* HfTi2Pd4As4 (Pm), n-type carriers: HSE06 + SOC thermoelectric power (TEP) at 600 K with doping of 1e+18 per cubic centimetre 3 μV/K, thermoelectric power (TEP) at 600 K with doping of 1e+19 per cubic centimetre 3 μV/K, thermoelectric power (TEP) at 600 K with doping of 1e+20 per cubic centimetre -2 μV/K, thermoelectric power (TEP) at 600 K with doping of 1e+21 per cubic centimetre -35 μV/K
* CaLaPdGe2 (C2/m): r2SCAN volume 23.7 Å3/atom
* Ni9AlB8 (Cmcm): r2SCAN N(EF) 0.46 per eV per atom
* Pd2AuCu3 (P4/mmm): PBEsol lowest Γ-point phonon frequency excluding acoustic modes (imaginary reported as negative) 91.98 cm⁻¹
* LiAcPd2Ge2 (P-3m1): r2SCAN magnitude of the Ge quadrupole coupling constant 19.2 MHz, highest ν_NQR(Ge) 3.20 MHz
* LiSbTeSe (R3m): r2SCAN magnetic moment per atom 0.00 μB/atom
* NiMnF6 (R-3), (0001) slab, a half-occupied layer of Ni termination above 3 F, from the bulk band edges: r2SCAN+U surface ionization potential (IP) 10.45 eV
* AuSbF6 (P-1): HSE06 theoretical VBM–CBM gap 2.97 eV